Calculated properties

## LaPSe in Pnma, #62
r2SCAN+rVV10 results
elastic stiffness C44: 34.0 GPa
elastic stiffness C55: 32.6 GPa
elastic stiffness C66: 36.3 GPa

## SrGaSbO in P6₃mc, #186
r2SCAN results
highest phonon frequency ω_max: 619 cm^-1
centroid of the phonon DOS: 195 cm^-1
Debye temperature from the first moment of the phonon density of states: 373 K
largest phonon band gap: 193 cm^-1
ZPVE: 36.2 meV atom⁻¹
isochoric specific heat capacity (298 K): 0.307 kJ/(kg K)

## CaFeCoAs₂ in I4̄m2, #119
r2SCAN results
4p-projected electron count per As site in the occupied bands: 4.1
occupied As 4p band centre relative to EF: -4.15 eV

## Cd₃S₂Te in P3m1, #156, (112̄0) surface, d_slab = 8.5 Å
HSE06 results
VBM depth below vacuum: 6.1 eV

## SrLaCu₂Sb₂ in P3̄m1, #164, (112̄0) surface, d_slab = 4.4 Å
LDA results
workfunction: 3.5 eV

## TiSn₃S₈ in R3̄m, #166
PBEsol0 results
calculated Eg^dir: 2.114 eV

## Zn₂Sn₂Sb₃P in C2, #5
HSE06 with spin–orbit coupling results
Seebeck coefficient S of the undoped material at 300 K: -232 uV/K
Seebeck coefficient S of the undoped material at 600 K: -158 uV/K
Seebeck coefficient S of the undoped material at 900 K: -124 uV/K

## Lu₂Zr₂O₇ in C2/m, #12, n-type conduction
r2SCAN with spin–orbit coupling results
thermoelectric power (TEP) at 300 K with doping of 1e+18 per cubic centimetre: -405 uV/K
thermoelectric power (TEP) at 300 K with doping of 1e+19 per cubic centimetre: -215 uV/K
thermoelectric power (TEP) at 300 K with doping of 1e+20 per cubic centimetre: -70 uV/K

## SrMgPt₂Sn in I4̄m2, #119
r2SCAN results
Vzz(Sr): 7.24 ×10²¹ V/m²
EFG asymmetry (Sr): 0.00
magnitude of the Sr quadrupole coupling constant: 53.4 MHz
highest pure quadrupole resonance frequency of strontium: 8.90 MHz
Vzz(Mg): 0.50 ×10²¹ V/m²
EFG asymmetry (Mg): 0.00

## RbNaTiO₃ in C2/c, #15, (101) surface, outermost layer O, subsurface RbNaTiO, from the bulk band edges
HSE06 results
VBM depth below vacuum: 6.2 eV

## Na₆VF₁₂ in P1̄, #2
r2SCAN shifted to the HSE06 gap results
index of refraction at 589 nm for light polarized 35° from the c-axis: 1.51
RI at 589 nm (vibration direction 36° from a): 1.53
refractive index for 589 nm light polarised at an angle of 45° to the b-axis: 2.08

## Ni₅RuGa₆ in Cmmm, #65
r2SCAN results
3d-projected local density of states at the Fermi level per eV per nickel atom: 0.53
4d-projected local density of states at the Fermi level per eV per ruthenium atom: 0.84
4s-projected local density of states at the Fermi level per eV per gallium atom: 0.038
4p-projected local density of states at the Fermi level per eV per gallium atom: 0.21

## Cu₂ZnSiTe₂S₂ in C2, #5, point defect N(Te), under the most favorable growth conditions for the defect
r2SCAN with HSE06 band edges results
formation energy E_f of the defect with charge 0 for a Fermi level at the top of the valence band: 3.54 eV
formation energy E_f of the defect with charge -1 for a Fermi level at the top of the valence band: 3.62 eV

## Ba₈V₇O₂₂ in C2/m, #12
r2SCAN+U results
mass density: 5.42 g/cm^3
formation energy with respect to competing phases: 0 meV atom⁻¹

## BaIBr in F4̄3m, #216
rVV10 results
highest Gamma-point phonon wavenumber of the calculated cell: 103.7 cm^-1
formation energy referenced to the Fm3̄m phases of BaI₂ and BaBr₂: 27.37 meV atom⁻¹

## AlZrSbO₆ in P4₂nm, #102
r2SCAN results
Froehlich coupling parameter of the electron polaron: 2.55
e⁻ polaron binding energy: 210 meV
m*_pol (electron): 1.6 m0
Fröhlich polaron coupling constant for holes: 3.31
hole polaron binding energy: 277 meV
m_pol (holes): 3.6 m0

## RbAgMnCl₄ in P2₁/m, #11
r2SCAN+U+rVV10 results
electron effective mass: 0.47 m0

## C₈H₈Br₂N₂OSTe in P1̄, #2
r2SCAN+rVV10 results
average C Bader charge: 0.09 e
average H Bader charge: 0.08 e
average O Bader charge: -1.34 e
average N Bader charge: -1.28 e
average Te Bader charge: 1.36 e
average S Bader charge: 1.29 e

## BeGeAsP in Cc, #9, n-type conduction
r2SCAN with spin–orbit coupling results
remark: The undoped crystal's own electrons and holes change the coefficient by 10 μV/K or more up to 10¹⁸ per cm³ at 900 K, and the second set's often at heavier doping and lower temperature too. Those values hang on the gap, and on giving electrons and holes the same relaxation time. r2SCAN usually makes a gap too narrow. HSE06 gives these bands a gap of 1.33 eV
thermoelectric power (TEP) at 300 K with doping of 1e+18 per cubic centimetre: -422 uV/K
thermoelectric power (TEP) at 300 K with doping of 1e+19 per cubic centimetre: -232 uV/K
thermoelectric power (TEP) at 300 K with doping of 1e+20 per cubic centimetre: -88 uV/K
thermoelectric power (TEP) at 300 K with doping of 1e+21 per cubic centimetre: -33 uV/K

## LuH₂Br in R3̄m, #166
r2SCAN+rVV10 shifted to the HSE06 gap results
index of refraction at 589 nm for light polarized perpendicular to the c-axis: 2.52
nc(589 nm): 2.27

## Nb₃V₂W₂ in C2/m, #12
r2SCAN results
V/N: 16 Å^3/atom

## Fr2YAgCl6 in Fm-3m
HSE06 results
calculated minimum direct band gap: 5.76 eV
calculated SOC-corrected band gap: 5.27 eV
calculated smallest direct gap including spin–orbit coupling (SOC): 5.71 eV

## GaSbO₃ in R3̄, #148
HSE06 results
calculated band gap: 4.0 eV

## InGa2TiP4 in P-42m
r2SCAN results
electronic density of states near the Fermi level (within about 0.2 eV): 0.178 states/eV per atom
DOS spin polarization near EF: 98.24 %
maximum site-projected spin moment: 0.794 Bohr magnetons

## FeNiPd14 in Amm2
r2SCAN results
average Bader volume per Fe atom: 10.7 Å3
average Bader volume per Ni atom: 11.4 Å3
average Bader volume per Pd atom: 15.2 Å3

## NaLiSiF₆ in P312, #149
HSE06 results
calculated band gap: 10.3 eV

## CsK₂AsO₄ in I4̄2m, #121
MACE-MPA-0 (machine-learned potential) results
V/N: 21 Å^3/atom

## NbRhGe in F4̄3m, #216, point defect P(Ge), under the most favorable growth conditions for the defect
r2SCAN with HSE06 band edges results
remark: further charges may be stable
defect formation energy at mid-gap: 0.46 eV

## Bi₃Se₄(0001) (R3̄m)/MoTe₂(0001) (P6₃/mmc)
r2SCAN+rVV10 with HSE06 band edges results
remark: this method failed a lab check: a barrier's change between two metals on one substrate
n-SBH: 0.520 eV
p-SBH: 0.689 eV

## ordered MnAs₀.₅Sb₀.₅ in P6̄m2, #187, (112̄0) surface, d_slab = 3.7 Å
PBEsol results
remark: doubtful
DOS spin polarization near EF: -25.33 %

## LiCdSb in P6₃mc, #186
PET-OMat-S+D3(BJ) (machine-learned potential) results
frequency of the lowest Γ-point optical mode (negative values denote imaginary frequencies): 43.14 cm^-1

## KIn₃I₈ in C2/m, #12
r2SCAN+rVV10 results
E above hull: 48 meV atom⁻¹
cohesive energy: 2.45 eV/atom
mass density: 4.18 g/cm^3
formation energy per atom including spin-orbit coupling: -0.733 eV/atom